DFT results

crystal  space group  functional  result
InGa4As2Sb3  Imm2  DFT-r2SCAN  unit cell volume 549.3 Å³; number of atoms in the cell 20
Co2Sc4Li  R-3m  PET-OMat-S (machine-learned potential)  unit cell volume (hexagonal axes) 378.7 Å³; number of atoms in the cell 21; volume per atom 18.03 Å³
InMg2Y2  I4/mmm  DFT-r2SCAN  unit cell volume 261.5 Å³; number of formula units Z 2
Ru3Sr2O12  C2/c  DFT-r2SCAN  cell volume (Z = 4) 1063 Å³; volume per atom 15.63 Å³
AlSrSbTe4  Imma  DFT-r2SCAN  cell volume (28 atoms) 996.8 Å³
VNb  Pm-3m  DFT-r2SCAN  cell volume 31.42 Å³; number of formula units Z 1
stannite-type CdCu2GeTe4  -  PET-OMAD-S (machine-learned potential)  unit cell volume 450.2 Å³; number of formula units Z 2
Ni2PtPd  P2/m  DFT-PBE  volume of the unit cell (Z = 1) 53.80 Å³